{"compound": "SrLiAgO2", "space_group": "P-4m2", "method": "PBEsol", "cell volume V [Å³]": 300.5, "number of atoms in the cell": 20, "volume per atom [Å³]": 15.03}
{"compound": "PtRuCuAl", "space_group": "P42/mmc", "method": "optPBE-vdW", "cell volume V [Å³]": 110.2, "number of formula units Z": 2}
{"compound": "CsPd4CdP2", "space_group": "P4/mmm", "method": "r2SCAN", "cell volume V (Z = 1) [Å³]": 178.8}
{"compound": "Cr2MoO6", "space_group": "P42/mnm", "method": "r2SCAN+U", "cell volume V (18 atoms) [Å³]": 185.8, "volume per atom [Å³]": 10.32}
{"compound": "Nb4CoNi7", "space_group": "P-3m1", "method": "PBEsol", "cell volume V (12 atoms) [Å³]": 149.3}
{"compound": "CoPtGa2O6", "space_group": "P-1", "method": "r2SCAN+U", "cell volume V [Å³]": 213.4, "number of atoms in the cell": 20}
{"compound": "GaB2N2Sb", "space_group": "P3m1", "method": "PET-OMAD-S (machine-learned potential)", "cell volume V (6 atoms) [Å³]": 70.08}
{"compound": "Nb3MoS8", "space_group": "R3m", "method": "rVV10", "cell volume V (hexagonal axes, Z = 3) [Å³]": 703.9}
{"compound": "W4S4Se3Te", "space_group": "Pm", "method": "rev-vdW-DF2", "cell volume V [Å³]": 238.4, "number of atoms in the cell": 12}
{"compound": "magnesium metastannate", "space_group": "R3c", "method": "MACE-MPA-0 (machine-learned potential)", "cell volume V (hexagonal axes, Z = 6) [Å³]": 346.1}
{"compound": "Ge2C3", "space_group": "I-4m2", "method": "r2SCAN", "cell volume V (20 atoms) [Å³]": 212.4}
{"compound": "Ba2Pt2Pd2P3", "space_group": "I-4m2", "method": "HSE06", "cell volume V (Z = 2) [Å³]": 362.6}